Within r2SCAN meta-GGA, tetragonal CdPt2Ti (1 1 2) (space group I4/mmm) (remark: on (112), next to Pt and Ti) is found to have an energy of H2's fragments side by side in r2SCAN of -0.46 eV.

The (110) surface of NbGaGe (space group Fdd2) was studied in r2SCAN meta-GGA (remark: on (110), next to Ge and Nb), where its energy of H2's fragments side by side in r2SCAN equals -0.60 eV.